Computed values

PET-OMat-S (machine-learned potential) run on Pd6S (space group R-3m, no. 166) finished: lowest optical phonon at the zone centre (negative if imaginary) = -143.7 cm⁻¹
SG4 run on NaIrTe2 (space group P-3m1, no. 164) finished: lowest optical phonon at the zone centre (negative if imaginary) = 112.0 cm⁻¹
PBEsol run on MgScPt (space group Cmcm, no. 63), biaxial ε∥ = -3%, (001) plane finished: lowest optical phonon at the zone centre (negative if imaginary) = 57.49 cm⁻¹
r2SCAN run on Sr4SbBiO (space group I4mm, no. 107) finished: lowest optical phonon at the zone centre (negative if imaginary) = 59.71 cm⁻¹, mean electronic relative permittivity = 7.594, long-wavelength refractive index (mean over directions) = 2.756
MACE-MPA-0 (machine-learned potential) run on Ni2CuAl3 (space group P-3m1, no. 164), at the lattice parameters of Pd2CuAl3 finished: lowest optical phonon at the zone centre (negative if imaginary) = 47.99 cm⁻¹
SevenNet-l3i5 (machine-learned potential) run on MgHfN2 (space group R-3m, no. 166), P = 7.5 GPa finished: lowest optical phonon at the zone centre (negative if imaginary) = 175.0 cm⁻¹
PBEsol run on Zn6S2TeSe3 (space group P1, no. 1), -0.75% uniaxial strain parallel to [001] finished: lowest optical phonon at the zone centre (negative if imaginary) = 54.08 cm⁻¹, mean electronic relative permittivity = 7.324, long-wavelength refractive index (mean over directions) = 2.706
SevenNet-0 (machine-learned potential) run on CsLiMnTe2 (space group I-4m2, no. 119), biaxial ε∥ = +1.6%, (001) plane (remark: not the ground state) finished: lowest optical phonon at the zone centre (negative if imaginary) = 32.28 cm⁻¹
r2SCAN run on Zr2Co (space group I4/mcm, no. 140) finished: lowest optical phonon at the zone centre (negative if imaginary) = 86.11 cm⁻¹
HSE06 run on RuSi2 (space group I4/mcm, no. 140), at the lattice parameters of CoSi2 finished: lowest optical phonon at the zone centre (negative if imaginary) = -113.7 cm⁻¹
PET-MAD-S 1.6 (machine-learned potential) run on α-ThSi2-type LaGe2, +0.5% uniaxial strain parallel to [001] finished: lowest optical phonon at the zone centre (negative if imaginary) = -26.39 cm⁻¹
LDA run on NbS2 (space group R-3m), -1.5% biaxial strain in the (0001) plane finished: lowest optical phonon at the zone centre (negative if imaginary) = 239.7 cm⁻¹